Zn2SiO4-II
functional: HSE
calculated energy gap: 4.69 eV
measured: Zn2SiO4 (willemite, R-3): band gap = 5.4 eV

wurtzite BN
functional: GLLB-SC
calculated energy gap: 7.71 eV
measured: BN (hexagonal, P63/mmc): band gap = 5.96 eV (indirect)

orthorhombic platinum bromide (PtBr2) (Pnnm)
functional: HSE
calculated energy gap: 2.05 eV

hexagonal SrCN3H3 (P63/m)
functional: GGA-PBE
calculated energy gap: 3.23 eV

cubic manganese boride (MnB) (Pm-3m)
functional: GGA-PBE
calculated energy gap: 0.00 eV
measured: MnB (Pnma): band gap = 0 eV (a metal, no gap)

monoclinic ordered Ge1.5Si1.5N4 (Pm)
functional: GGA-PBE
calculated energy gap: 3.35 eV

orthorhombic zinc oxide (ZnO) (Cmc21)
functional: GGA-PBEsol
calculated energy gap: 0.68 eV
measured: ZnO (P63mc): band gap = 3.25 eV (direct)

tetragonal potassium iron phosphide (KFeP) (P4/nmm), spin polarisation off
functional: r²SCAN
calculated energy gap: 0.00 eV

hexagonal ReVS2Te2 (P-6m2), lattice parameters set to MoReS2Te2 values
functional: r2SCAN+rVV10
calculated energy gap: 0.00 eV

hexagonal Cs2S2O6 (P63mc)
functional: r²SCAN
calculated energy gap: 6.12 eV

rocksalt BaO (Fm-3m)
functional: GGA-PBEsol
calculated energy gap: 1.84 eV
measured: band gap = 4.2 eV (single crystal)

rhombohedral lead zirconium titanium oxide (Pb2ZrTiO6) (R3m), (0001) in-plane biaxial strain of -0.5%
functional: HSE03
calculated energy gap: 3.83 eV

cubic sodium indium oxide (NaInO2) (Fd-3m)
functional: r²SCAN
calculated energy gap: 2.69 eV
measured: NaInO2 (R-3m): band gap = 3.9 eV (powder)

tetragonal ordered In0.5Ga0.5Te (P4/mmm)
functional: PBE+SOC
calculated energy gap: 0.00 eV

hexagonal sodium aluminum sulfide (NaAlS2) (P63mc)
functional: HSE
calculated energy gap: 1.55 eV

tetragonal rubidium sodium scandium antimonide (Rb2NaScSb2) (P-4m2)
functional: HSE
calculated energy gap: 1.73 eV

monoclinic cesium silver scandium telluride (CsAg2Sc3Te6) (C2/m)
functional: HSEsol
calculated energy gap: 0.88 eV

orthorhombic rubidium cobalt hydride (Rb2CoH5) (Cmcm)
functional: HSE
calculated energy gap: 3.40 eV

rhombohedral BeSiP (R-3m)
functional: r²SCAN
calculated energy gap: 0.52 eV

NiAs-type SnPt (P63/mmc), at 4 GPa
functional: optB88-vdW
calculated energy gap: 0.00 eV
measured: SnPt (B8_1, P63/mmc) at ambient pressure: band gap = 0 eV (a metal, no gap)

rhombohedral iron manganese oxide (FeMnO3) (R-3)
functional: GGA-PBE
calculated energy gap: 0.00 eV

Si3Cl4F4 (Cc)
functional: r2SCAN+rVV10
calculated energy gap: 2.22 eV

Sc2Ti2O7 (C2/m)
functional: HSE
calculated energy gap: 5.50 eV

monoclinic Be2H4NBr (C2)
functional: HSE
calculated energy gap: 6.07 eV